Calculated properties

[r²SCAN] La2SrSi6 (P6/mmm): average atomic basin volume of strontium from Bader analysis = 18.4 Å³, average atomic basin volume of lanthanum from Bader analysis = 23.0 Å³, average atomic basin volume of silicon from Bader analysis = 22.3 Å³
[r²SCAN] LaCuAu4Al2 (R-3m): average atomic basin volume of lanthanum from Bader analysis = 22.0 Å³, average atomic basin volume of copper from Bader analysis = 11.0 Å³, average atomic basin volume of gold from Bader analysis = 25.4 Å³, average atomic basin volume of aluminum from Bader analysis = 8.5 Å³
[r²SCAN] Cu5Pd3 (Cmmm): average atomic basin volume of palladium from Bader analysis = 15.5 Å³, average atomic basin volume of copper from Bader analysis = 11.3 Å³
[r2SCAN+U] Co2ZnBaF8 (P-1): average atomic basin volume of barium from Bader analysis = 24.9 Å³, average atomic basin volume of zinc from Bader analysis = 8.8 Å³, average atomic basin volume of cobalt from Bader analysis = 11.2 Å³, average atomic basin volume of fluorine from Bader analysis = 14.3 Å³
[r²SCAN] Y4IrGa3 (Pmm2): average atomic basin volume of yttrium from Bader analysis = 17.3 Å³, average atomic basin volume of iridium from Bader analysis = 32.6 Å³, average atomic basin volume of gallium from Bader analysis = 28.0 Å³
[r2SCAN+U] Ni3ZnO7 (R-3): average atomic basin volume of zinc from Bader analysis = 10.4 Å³, average atomic basin volume of nickel from Bader analysis = 6.6 Å³, average atomic basin volume of oxygen from Bader analysis = 11.4 Å³
[r2SCAN+U] MnLiNaO3 (C2/m): average atomic basin volume of sodium from Bader analysis = 6.8 Å³, average atomic basin volume of lithium from Bader analysis = 3.2 Å³, average atomic basin volume of manganese from Bader analysis = 6.8 Å³, average atomic basin volume of oxygen from Bader analysis = 13.3 Å³
[r2SCAN+U+rVV10] chromium pentafluoride (C2/c): average atomic basin volume of chromium from Bader analysis = 5.8 Å³, average atomic basin volume of fluorine from Bader analysis = 13.1 Å³
[r²SCAN] Sc2FeSnC (P4/mmm): average atomic basin volume of scandium from Bader analysis = 10.9 Å³, average atomic basin volume of iron from Bader analysis = 14.7 Å³, average atomic basin volume of tin from Bader analysis = 31.8 Å³, average atomic basin volume of carbon from Bader analysis = 14.4 Å³
[r²SCAN] RhPd4Ag (Fddd): average atomic basin volume of rhodium from Bader analysis = 15.2 Å³, average atomic basin volume of palladium from Bader analysis = 15.3 Å³, average atomic basin volume of silver from Bader analysis = 14.6 Å³
[r²SCAN] CaAu2Bi (Fm-3m): average atomic basin volume of calcium from Bader analysis = 13.2 Å³, average atomic basin volume of gold from Bader analysis = 26.7 Å³, average atomic basin volume of bismuth from Bader analysis = 25.7 Å³
[r2SCAN+rVV10] SnLa2N (Cccm): average atomic basin volume of lanthanum from Bader analysis = 26.6 Å³, average atomic basin volume of tin from Bader analysis = 44.0 Å³, average atomic basin volume of nitrogen from Bader analysis = 17.1 Å³
[r2SCAN+rVV10] Ag2Ba3P4 (C2/m): average atomic basin volume of barium from Bader analysis = 26.3 Å³, average atomic basin volume of silver from Bader analysis = 22.8 Å³, average atomic basin volume of phosphorus from Bader analysis = 25.0 Å³
[r²SCAN] ordered CaCu2In0.5Ga1.5 (P-4m2): average atomic basin volume of calcium from Bader analysis = 14.2 Å³, average atomic basin volume of copper from Bader analysis = 18.2 Å³, average atomic basin volume of indium from Bader analysis = 22.4 Å³, average atomic basin volume of gallium from Bader analysis = 19.7 Å³
[r²SCAN] KEuCr2O8 (C2/m): average atomic basin volume of potassium from Bader analysis = 20.9 Å³, average atomic basin volume of europium from Bader analysis = 15.7 Å³, average atomic basin volume of chromium from Bader analysis = 7.3 Å³, average atomic basin volume of oxygen from Bader analysis = 18.6 Å³
[r²SCAN] MoBiYO6 (P-31c): average atomic basin volume of yttrium from Bader analysis = 12.6 Å³, average atomic basin volume of bismuth from Bader analysis = 18.2 Å³, average atomic basin volume of molybdenum from Bader analysis = 8.5 Å³, average atomic basin volume of oxygen from Bader analysis = 14.4 Å³